First-principles data

compound; symmetry; functional; result
C7H8O; P21; r2SCAN+rVV10; "Vzz at the O nucleus -16.3 ×10²¹ V/m²; η of the EFG at O 0.92; O quadrupolar coupling constant CQ (absolute value) 10.1 MHz; highest O NQR frequency 2.71 MHz"
NbCoB3; Cmcm; DFT-r2SCAN; "Vzz at the Nb nucleus -3.52 ×10²¹ V/m²; η of the EFG at Nb 0.96; Nb quadrupolar coupling constant CQ (absolute value) 27.2 MHz; highest Nb NQR frequency 4.18 MHz; Vzz at the Co nucleus 2.80 ×10²¹ V/m²; η of the EFG at Co 0.27"
TbCo2In; Pmma; DFT-r2SCAN; "Vzz at the In nucleus 4.80 ×10²¹ V/m²; η of the EFG at In 0.18; In quadrupolar coupling constant CQ (absolute value) 89.6 MHz; highest In NQR frequency 14.9 MHz"
AlScSe3; Pnma; r2SCAN+rVV10; "Vzz at the Sc nucleus 1.07 ×10²¹ V/m²; η of the EFG at Sc 0.15; Sc quadrupolar coupling constant CQ (absolute value) 5.70 MHz; highest Sc NQR frequency 1.22 MHz; Vzz at the Al nucleus -0.47 ×10²¹ V/m²; η of the EFG at Al 0.76"
Pt2Rh5Co2; C2/m; DFT-r2SCAN; "Vzz at the Co nucleus 4.26 ×10²¹ V/m²; η of the EFG at Co 0.49; Co quadrupolar coupling constant CQ (absolute value) 43.3 MHz; highest Co NQR frequency 9.04 MHz"
NiSc2As2; P63/mmc; DFT-r2SCAN; "Vzz at the Sc nucleus -0.10 ×10²¹ V/m²; η of the EFG at Sc 0.00; Sc quadrupolar coupling constant CQ (absolute value) 0.512 MHz; highest Sc NQR frequency 0.110 MHz; Vzz at the Ni nucleus 1.62 ×10²¹ V/m²; η of the EFG at Ni 0.00"
TaNaRbBr6; P-31c; r2SCAN+rVV10; "Vzz at the Br nucleus 20.9 ×10²¹ V/m²; η of the EFG at Br 0.35; Br quadrupolar coupling constant CQ (absolute value) 156 MHz; highest Br NQR frequency 79.8 MHz"
InMnF6; P-1; r2SCAN+U; "Vzz at the Mn nucleus -9.14 ×10²¹ V/m²; η of the EFG at Mn 0.05; Mn quadrupolar coupling constant CQ (absolute value) 72.9 MHz; highest Mn NQR frequency 21.9 MHz; Vzz at the In nucleus -11.1 ×10²¹ V/m²; η of the EFG at In 0.08"
Ga3RhSc2; P63/mmc; DFT-r2SCAN; "Vzz at the Ga nucleus -6.95 ×10²¹ V/m²; η of the EFG at Ga 0.22; Ga quadrupolar coupling constant CQ (absolute value) 28.8 MHz; highest Ga NQR frequency 14.5 MHz"
InCuTi; P63/mmc; DFT-r2SCAN; "Vzz at the Ti nucleus -6.42 ×10²¹ V/m²; η of the EFG at Ti 0.11; Ti quadrupolar coupling constant CQ (absolute value) 38.4 MHz; highest Ti NQR frequency 8.21 MHz; Vzz at the Cu nucleus 1.36 ×10²¹ V/m²; η of the EFG at Cu 0.13"
Ag2Pd4La; I4/mmm; DFT-r2SCAN; "Vzz at the La nucleus -2.88 ×10²¹ V/m²; η of the EFG at La 0.00; La quadrupolar coupling constant CQ (absolute value) 14.4 MHz; highest La NQR frequency 3.08 MHz; Vzz at the Pd nucleus 9.44 ×10²¹ V/m²; η of the EFG at Pd 0.32"
Al2GaPt8; Immm; DFT-r2SCAN; "Vzz at the Ga nucleus 5.01 ×10²¹ V/m²; η of the EFG at Ga 0.31; Ga quadrupolar coupling constant CQ (absolute value) 20.7 MHz; highest Ga NQR frequency 10.5 MHz; Vzz at the Al nucleus -0.38 ×10²¹ V/m²; η of the EFG at Al 0.59"
C9H12LiNO3; P-1; r2SCAN+rVV10; "Vzz at the Li nucleus 0.09 ×10²¹ V/m²; η of the EFG at Li 0.09; Li quadrupolar coupling constant CQ (absolute value) 0.087 MHz; highest Li NQR frequency 0.044 MHz; Vzz at the N nucleus -5.15 ×10²¹ V/m²; η of the EFG at N 0.13"
GaPt4MgSc2; R-3m; DFT-r2SCAN; "Vzz at the Sc nucleus 0.20 ×10²¹ V/m²; η of the EFG at Sc 0.00; Sc quadrupolar coupling constant CQ (absolute value) 1.04 MHz; highest Sc NQR frequency 0.223 MHz; Vzz at the Mg nucleus -0.02 ×10²¹ V/m²; Vzz at the Ga nucleus -0.34 ×10²¹ V/m²"
Y2Al2Sn; Cmmm; DFT-r2SCAN; "Vzz at the Y nucleus -3.45 ×10²¹ V/m²; η of the EFG at Y 0.32; Vzz at the Al nucleus -1.41 ×10²¹ V/m²; η of the EFG at Al 0.85; Al quadrupolar coupling constant CQ (absolute value) 4.99 MHz; highest Al NQR frequency 1.35 MHz"
InTiZr2C; P4/mmm; DFT-r2SCAN; "Vzz at the Zr nucleus -20.7 ×10²¹ V/m²; η of the EFG at Zr 0.02; Zr quadrupolar coupling constant CQ (absolute value) 88.2 MHz; highest Zr NQR frequency 26.5 MHz; Vzz at the Ti nucleus -12.7 ×10²¹ V/m²; η of the EFG at Ti 0.00"